Computed values

According to DFT-r2SCAN, Pd3Pt3Sn2 in #47 has an enthalpy of formation of -0.46 eV atom⁻¹.

At the MVS level, Co7Ni2Cu in P3m1 shows a density of states within about 0.2 eV of the Fermi energy of 0.778 states/eV per atom, an electron spin polarization in an energy window around EF of -67.63 % and a highest spin moment of any atom of 1.885 μB.

At the DFT-r2SCAN level, CaSb2TiO6 in #146 shows a lowest zone-center optical phonon frequency (negative if imaginary) of 62.05 cm⁻¹, an ε∞ (isotropic average) of 4.470, a direction-averaged n(0) of 2.114 and a birefringence n∥ − n⊥ relative to the optic axis of -0.163.

According to r2SCAN+rVV10, ZnV2O2F8 in P-1 has a distance to the convex hull of 0.0 meV per atom, a cohesive energy of 4.71 eV atom⁻¹ and a density of 3.36 g/cc.

At the DFT-r2SCAN level, ZrCuAuAl in P63mc shows an Al 3p orbital occupancy per atom of 2.7 and a centroid of the occupied Al 3p PDOS (EF = 0) of -3.19 eV.

According to r2SCAN+rVV10, Fd-3m MgIn2S4(100) on I-4 Cu2ZnSnS4(001) has a work of separation of 0.735 J/m2 and a shortest interatomic distance across the interface of 2.21 Å.

According to r2SCAN+rVV10, Tm2O2S(0001) on KCl(100) has a work of separation of 0.341 J/m2, a shortest interatomic distance across the interface of 2.90 Å and a dipole-induced potential shift at the interface of 0.902 eV.

At the r2SCAN+U level, VW3(PO4)6 in #1 shows a Pugh's ductility index (B/G) of 1.51, a longitudinal wave speed cL of 5.21 km/s, a transverse wave speed cT of 3.09 km/s, a mean sound velocity vm of 3.42 km/s, a Debye temperature TD of 425 K and a minimum lattice contribution to the thermal conductivity of 1.1 W/m-K.

At the DFT-r2SCAN level, Sc6P2S3 in #12 shows an elastic constant C44 of 71.8 GPa, an elastic constant C55 of 73.4 GPa, an elastic constant C66 of 57.3 GPa, an elastic constant C15 of -18.7 GPa, an elastic constant C25 of 18.1 GPa and an elastic constant C35 of 0.1 GPa.

At the DFT-r2SCAN level, MgNiIrGa in F-43m shows a slope of ln(magnetic moment) vs. ln(volume) of 4.74 and a bulk modulus (K) of 167 GPa.

According to r2SCAN+rVV10, Pm-3m LaPd3(111) on P-31m Ta2N(0001) has a work of separation of 3.85 J/m2, a shortest interatomic distance across the interface of 2.77 Å and a ΔΦ (film relative to the substrate) of -1.21 eV.

According to DFT-r2SCAN, tetragonal tungsten bronze K3Li2Nb5O15 in #100 has a density of 4.27 g/cc, an E_compound − E_competing phases of 18 meV per atom and a cohesive energy of 5.99 eV atom⁻¹. When it is measured, the density is 4.3 g/cm³ (tungsten bronze, single crystal).

According to DFT-r2SCAN, kyanite-type Al2GeO5 has a shortest Ge–O bond length of 1.74 Å and a shortest Al–O bond length of 1.83 Å.

According to r2SCAN+rVV10, P in #10 has a m* of holes at 5° from the normal to (100) of 0.17 m0, an effective hole mass along a direction tilted 5° from the c axis of 1.1 m0 and an effective hole mass parallel to b of 1.9 m0. When P (black phosphorus, orthorhombic, Cmce) is measured, the hole mass is 0.238 m_e (single crystal, cyclotron mass in the a-c plane, field along b).

At the DFT-r2SCAN level, Mg4Rh in #87 shows a shortest Mg–Rh bond length of 2.68 Å.

At the DFT-HSE06 level, La on Sr's site in Sr3Te2S in I4/mmm (site 4e at 0 0 0.34) (remark: further charges may be stable) shows a (+/0) donor level above the valence band of 2.48 eV and a (+/0) donor level below the conduction band of 0.03 eV.

According to DFT-r2SCAN, La5Ni2Au2 in #64 has a La 5d orbital occupancy per atom of 2.3, a centroid of the occupied La 5d PDOS (EF = 0) of -1.80 eV, a La 4f orbital occupancy per atom of 0.2, a centroid of the occupied La 4f PDOS (EF = 0) of -1.64 eV, a Ni 3d orbital occupancy per atom of 8.8 and a centroid of the occupied Ni 3d PDOS (EF = 0) of -1.96 eV.

At the DFT-r2SCAN level, Re2O3(PO4)2 in #62 shows an average net Bader charge per Re atom of 2.94 e, an average net Bader charge per P atom of 3.92 e and an average net Bader charge per O atom of -1.25 e.

According to r2SCAN+U+rVV10, MnF4 in P42/mnm has an electron DOS mass mde of 8.0 m0, a NC (300 K) of 5.7e+20 per cm³, an energy distance to the next-lowest conduction band with the same spin orientation of 0.00 eV, an effective mass (holes) of 41 m0, a hole DOS effective mass of 28 m0 and a Nv at 300 K of 3.7e+21 per cm³.

At the DFT-r2SCAN level, Ba3La2(CO3)5F2 in #12 shows an energy separation between the two highest valence bands of 0.07 eV.

According to DFT-r2SCAN, La5RuIn2 in Pbam has an ε″ (interband, 3 eV) of 12 and an ε″ (interband, 5 eV) of 5.9.

According to DFT-r2SCAN, KNdPdO3 in #12 (T/K = 300) has a cubic force at classical thermal amplitudes (% of harmonic) of 18, a percent 4-phonon contribution to τ⁻¹ of heat-carrying phonons of 9 and a coherences' conductivity κC as a percentage of total lattice thermal conductivity of 7.

According to DFT-HSE06, TlCu2MoCl8 in #2 has a theoretical minimum direct band gap of 0.87 eV.

At the r2SCAN+rVV10 with HSE06 band edges level, P63/mmc Mg(0001) on P31c Si3N4(10-10) (remark: this method failed a lab check: a barrier's change between two metals on one substrate) shows an Ec − EF at the interface of 3.83 eV and an EF − Ev at the interface of 2.31 eV.

At the DFT-r2SCAN level, La3BS6 in #36 (T/K = 600) shows a frequency ω at which the normalized cumulative κL reaches 50% of 37 cm⁻¹ and a frequency ω at which the normalized cumulative κL reaches 90% of 110 cm⁻¹.

At the DFT-r2SCAN level, BaSr(SO3)2 in C2/c shows an elastic constant C46 of -0.8 GPa.

According to r2SCAN+U, Ba2CrHfO6 in #139 has a theoretical E_gap of 0.30 eV.

According to r2SCAN with HSE06 band edges, Zr_Ti in Pb4Zr3TiO12 in #1 (at the allowed chemical potentials that minimize its formation energy) has a formation energy at the VBM for charge state 0 of -0.07 eV.

According to revTPSS, LaAl in #63 has an enthalpy of formation of -0.41 eV atom⁻¹.

According to r2SCAN+rVV10, Cs2AmCl4 in I4/mmm has an Am magnetic moment of 6.46 μB.

At the r2SCAN+rVV10 level, MnTeSe4 in #10 shows a cell volume per atom of 24.0 Å³/atom.

At the DFT-r2SCAN level, Hf3Zr2Hg4C4 in #166 shows a density of 11.99 g/cc, an E_compound − E_competing phases of 23 meV per atom, a cohesive energy of 5.56 eV atom⁻¹ and a DOS at the Fermi level of 0.43 per eV per atom.